Compound; Symmetry; Case; Theory; Remark; Result
hexagonal La2O3; P-3m1, no. 164; Pd_La center; r2SCAN with HSE06 band edges; further charges may be stable; "charge-state transition level (−1/−3) referenced to the VBM 3.28 eV; charge-state transition level (−1/−3) under the CBM 2.01 eV"
non-crystalline Si42.86N57.14 (at.%); -; Pb_Si center, mean over sites; HSE06; "this method failed its lab check in oxides; a learned potential made the glass; the carrier often lies away from the defect"; "charge-state transition level (+1/0) referenced to the VBM 0.46 eV; charge-state transition level (+1/0) under the CBM 3.75 eV"
zircon-type HfSiO4; -; Al_Si-P_Si associate; r2SCAN; -; charge-state transition level (+1/0) referenced to the VBM -0.10 eV
Ca2Ge7O16; P-4b2, no. 117; Ge_Ca center; HSE06; further charges may be stable; "charge-state transition level (+2/0) referenced to the VBM 2.12 eV; charge-state transition level (+2/0) under the CBM 2.98 eV"
Sr2TbAlSe5; Cmc21; Co on Al's site; r2SCAN+rVV10 with HSE06 band edges; 4f levels left out; "charge-state transition level (+1/0) referenced to the VBM 0.15 eV; charge-state transition level (+1/0) under the CBM 2.31 eV; charge-state transition level (0/−1) referenced to the VBM 0.76 eV; charge-state transition level (0/−1) under the CBM 1.71 eV; charge-state transition level (−1/−2) referenced to the VBM 2.37 eV; charge-state transition level (−1/−2) under the CBM 0.09 eV"
Bi2O2(SeO4); Ccce, no. 68; F_O center, site 8h at 0.25 0 0.01; r2SCAN with HSE06 band edges; -; "charge-state transition level (+1/−1) referenced to the VBM 2.42 eV; charge-state transition level (+1/−1) under the CBM 1.11 eV"
Zr2N2Se; P6_3/mmc, no. 194; S_N center; r2SCAN with HSE06 band edges; -; "charge-state transition level (+1/0) referenced to the VBM 1.14 eV; charge-state transition level (+1/0) under the CBM 0.01 eV"
LaTa3O9; C2/m, no. 12; Cl_O center, site 4i at 0.32 0 0.0; r2SCAN with HSE06 band edges; -; "charge-state transition level (+1/0) referenced to the VBM 3.79 eV; charge-state transition level (+1/0) under the CBM 0.00 eV"
Ag10Si3S11; P-1, no. 2; Sr_Ag center, site 2i at 0.39 0.97 0.3; HSE06; further charges may be stable; "charge-state transition level (+1/0) referenced to the VBM 1.98 eV; charge-state transition level (+1/0) under the CBM 0.03 eV"
WO2Cl2; Pmc2_1, no. 26; W_i center; r2SCAN+rVV10 with HSE06 band edges; -; "charge-state transition level (+4/+3) referenced to the VBM 1.39 eV; charge-state transition level (+4/+3) under the CBM 1.80 eV; charge-state transition level (+3/+2) referenced to the VBM 2.57 eV; charge-state transition level (+3/+2) under the CBM 0.63 eV"
Mg2SiSe4; Pnma, no. 62; Mg_Si center; r2SCAN with HSE06 band edges; -; "charge-state transition level (+2/0) referenced to the VBM 0.65 eV; charge-state transition level (+2/0) under the CBM 2.42 eV; charge-state transition level (−1/−2) referenced to the VBM 1.03 eV; charge-state transition level (−1/−2) under the CBM 2.04 eV"
Mg3HgO4; Cmmm, no. 65; v_Mg center, site 4f at 0.25 0.25 0.5; r2SCAN with HSE06 band edges; further charges may be stable; "charge-state transition level (−1/−2) referenced to the VBM 0.67 eV; charge-state transition level (−1/−2) under the CBM 1.48 eV"
orthorhombic perovskite SrZrO3; Pnma, no. 62; Cr_Zr center; r2SCAN with HSE06 band edges; -; "charge-state transition level (+2/+1) referenced to the VBM 1.33 eV; charge-state transition level (+2/+1) under the CBM 3.98 eV; charge-state transition level (+1/0) referenced to the VBM 1.67 eV; charge-state transition level (+1/0) under the CBM 3.64 eV; charge-state transition level (0/−1) referenced to the VBM 2.21 eV; charge-state transition level (0/−1) under the CBM 3.10 eV"
Ba2MgBiSb; Cmc2_1, no. 36; Li_Mg center; DD-RSH-CAM; -; "charge-state transition level (0/−1) referenced to the VBM 0.02 eV; charge-state transition level (0/−1) under the CBM 1.23 eV"
Cu2TiSe3; C2/m; interstitial H; r2SCAN with HSE06 band edges; -; "charge-state transition level (+1/0) referenced to the VBM 0.68 eV; charge-state transition level (+1/0) under the CBM 0.16 eV; charge-state transition level (0/−1) referenced to the VBM 0.75 eV; charge-state transition level (0/−1) under the CBM 0.09 eV"
wurtzite BeO; -; F_O-v_Be associate; r2SCAN; -; "charge-state transition level (+2/+1) referenced to the VBM -0.69 eV; charge-state transition level (+1/0) referenced to the VBM 0.51 eV; charge-state transition level (0/−1) referenced to the VBM 1.23 eV; charge-state transition level (−1/−3) referenced to the VBM 8.37 eV"